Simulation summary

Q: What does r2SCAN on a learned potential's paths give for vacancy-mediated sodium self-diffusion in sodium selenite (No. 14) (ion charge: 1, path: the easiest)?
A: The migration energy ΔEm is 0.47 eV.

Q: What does HSE06 give for migration of the magnesium interstitial in ordered crystalline IGZO (charge state +2) (remark: this method missed its lab check)?
A: The diffusion barrier along [0 1 0] is 0.88 eV.

Q: What does r2SCAN on a learned potential's paths give for migration of the boron interstitial in NdCo2B2 (No. 139) (path: the easiest)?
A: The migration energy ΔEm is 2.02 eV.

Task: estimate the r2SCAN result for migration of the titanium interstitial in rutile germanium dioxide (charge state +2) (remark: At the highest saddle the closed shell isn't the lowest electronic state).
Answer: migration energy barrier along the [0 0 1] direction 2.11 eV and upper bound on the 3D migration barrier 2.28 eV

Task: estimate the r2SCAN result for migration of the vanadium interstitial in diamond-cubic carbon (charge state 0, unpaired electrons: 1).
Answer: ΔEm for three-dimensional migration 2.11 eV

Task: estimate the HSE06 result for Ta migration by the interstitial mechanism in ZrO2 (P21/c) (monoclinic, charge +5) (remark: The lowest form's or the saddle's largest moves, in the smaller cell and then in HSE06, add up to over 0.8 Å, so HSE06's value is less sure).
Answer: migration energy barrier along the [1 0 1] direction 2.10 eV

Q: What does RPA+ on HSE06's orbitals give for migration of the vanadium interstitial in zinc-blende gallium phosphide (charge state 0, unpaired electrons: 5)?
A: The ΔEm for three-dimensional migration is 0.91 eV.

Q: What does r2SCAN give for migration of the potassium interstitial in zinc-blende gallium antimonide (charge state +1)?
A: The ΔEm for three-dimensional migration is 1.47 eV.